Computed values

Q: What does vdW-DF2 give for FeSi-type OsSi (space group P213)?
A: The volume of the unit cell is 120.2 Å³ and the number of formula units Z is 4.

Task: estimate the r2SCAN+rVV10 result for cubic SrSnO3 (space group Pm-3m).
Answer: unit cell volume 66.45 Å³ and number of formula units Z 1

Task: estimate the PET-OMAD-S (machine-learned potential) result for tetragonal TiWAl₆ (space group P4/mmm).
Answer: unit cell volume (Z = 1) 120.9 Å³

Q: What does HSE06 give for hexagonal ZrNbRuC (space group P6₃mc)?
A: The volume of the unit cell (Z = 2) is 115.1 Å³.

Q: What does r2SCAN give for Y3Sc4N7 (space group Cm)?
A: The unit-cell volume (28 atoms) is 360.3 Å³ and the volume per atom is 12.87 Å³.

Task: estimate the r2SCAN+rVV10 result for TlTe3 (space group Im-3m).
Answer: cell volume 255.2 Å³ and number of atoms in the cell 8

Q: What does PBEsol give for SiGe3N4O2 (space group P1)?
A: The volume of the unit cell is 133.5 Å³ and the number of atoms in the cell is 10.

Task: estimate the PBEsol result for tetragonal Al₂GeS (space group I4̄2d).
Answer: cell volume (Z = 4) 350.9 Å³